{"compound": "orthorhombic GeS", "space_group": "Pnma", "system": "sheet, 2 layers", "method": "DFT-LDA", "cleavage energy Ecl [J/m^2]": 0.59}
{"compound": "monoclinic As2Se3", "space_group": "P21/c", "system": "sheet, 2 layers", "method": "r²SCAN+D3(BJ)", "cleavage energy Ecl [J/m^2]": 0.35}
{"compound": "Hf2ZrS4Te2", "space_group": "C2/m", "system": "sheet, 1 layer", "method": "r²SCAN+D3(BJ)", "cleavage energy Ecl [J/m^2]": 0.29}
{"compound": "rhombohedral BiSbSe2Te", "space_group": "R3m, rhombohedral", "system": "free-standing 2D crystal, 2-layer stack", "method": "r²SCAN+D3(BJ)", "cleavage energy Ecl [J/m^2]": 0.33}
{"compound": "ZrTiSn2S8", "space_group": "P2", "system": "sheet, 1 layer", "method": "MACE-MPA-0+D3(BJ) (machine-learned potential)", "cleavage energy Ecl [J/m^2]": 0.46}
{"compound": "rhombohedral chromium tribromide", "system": "free-standing 2D crystal, 2-layer stack", "method": "vdW-DF2", "cleavage energy Ecl [J/m^2]": 0.29}
{"compound": "rhombohedral lead bromide", "space_group": "R-3m, rhombohedral", "system": "free-standing 2D crystal, 2-layer stack", "method": "rev-vdW-DF2", "cleavage energy Ecl [J/m^2]": 0.18}
{"compound": "rhombohedral Bi2Te2Se", "space_group": "R-3m, rhombohedral", "system": "free-standing 2D crystal, 2-layer stack", "method": "PBE+D3(BJ)", "cleavage energy Ecl [J/m^2]": 0.44}
{"compound": "BiSb3Te6", "space_group": "Cm", "system": "sheet, 2 layers", "method": "PBE+D3(BJ)", "cleavage energy Ecl [J/m^2]": 0.47}
{"compound": "rhombohedral BiSbTe3", "space_group": "R3m, rhombohedral", "system": "free-standing 2D crystal, 3-layer stack", "method": "PBE+D3(BJ)", "cleavage energy Ecl [J/m^2]": 0.46}
{"compound": "HfSnS4", "space_group": "C2/m", "system": "sheet, 2 layers", "method": "vdW-DF-cx", "cleavage energy Ecl [J/m^2]": 0.39}
{"compound": "2H-tin disulfide", "system": "free-standing 2D crystal, 4-layer stack", "method": "PBE+D3(BJ)", "cleavage energy Ecl [J/m^2]": 0.33}
{"compound": "α-SnS", "space_group": "Pnma", "system": "sheet, 2 layers", "method": "r²SCAN+rVV10", "cleavage energy Ecl [J/m^2]": 0.52}
{"compound": "monoclinic ordered InTe0.25Se0.5S0.25", "space_group": "Pm, monoclinic", "system": "free-standing 2D crystal, 2-layer stack", "method": "PET-OMat-S+D3(BJ) (machine-learned potential)", "cleavage energy Ecl [J/m^2]": 0.29}
{"compound": "trigonal ZrSSe", "space_group": "P3m1, trigonal", "system": "free-standing 2D crystal, 3-layer stack", "method": "PET-MAD-S 1.6+D3(BJ) (machine-learned potential)", "cleavage energy Ecl [J/m^2]": 0.35}
{"compound": "monoclinic Bi3SbTe6", "space_group": "Pm, monoclinic", "system": "free-standing 2D crystal, 2-layer stack", "method": "PET-MAD-S 1.6+D3(BJ) (machine-learned potential)", "cleavage energy Ecl [J/m^2]": 0.34}